Simulation summary

| Crystal | Symmetry | Case | Theory | Result |
|---|---|---|---|---|
| Rh2La3Ge7 | Cmmm | - | r2SCAN | absorption cross section per unit volume of a small sphere in water from 400 to 700 nm 15 μm²/μm³; absorption cross section per unit volume of a small sphere in water from 700 to 1350 nm 5.4 μm²/μm³ |
| Sn4Ni3 | R-3m | - | r2SCAN | elastic tensor component C11 175 GPa; elastic tensor component C12 91.1 GPa; elastic tensor component C13 72.3 GPa; elastic tensor component C33 184 GPa; elastic tensor component C44 68.8 GPa; elastic tensor component C14 -0.4 GPa |
| Ca5SrO6 | C2/m | interstitial hydrogen atom | DD-RSH-CAM | (+/−) transition level above the valence band 4.83 eV; (+/−) transition level below the conduction band 2.08 eV |
| Al6Ca4PoO12 | I-43m | - | r2SCAN shifted to the HSE06 gap + spin-orbit coupling | absorption threshold for vertical transitions at α = 10 μm⁻¹ 4.24 eV; 589 nm absorption coefficient due to k-conserving transitions 0.00 per μm; ideal solar cell efficiency η (thickness L = 0.5 μm, direct absorption) 2.7 % |